Crystal & Symmetry & System & measured & Theory & Remark & Index of refraction (n) & Double refraction \\
\hline
spinel CdCr2Se4 & Fd-3m & - & refractive index = 3.02 (spinel, 298 K) & B3LYP & of the electrons alone, at long wavelengths & 2.99 & 0.000 \\
wurtzite CdSe & P63mc, hexagonal & on the r2SCAN+rVV10 structure & refractive index = 2.45, size of the birefringence = 0.019 (single crystal, positive uniaxial) & r2SCAN+rVV10 with independent particles and r2SCAN+rVV10's gap & at long wavelengths & 2.58 & 0.0101 \\
Zn4Ti3Ge3O16 & P1, triclinic & - & - & r2SCAN, of the electrons alone, at long wavelengths & - & 2.159 & 0.102 \\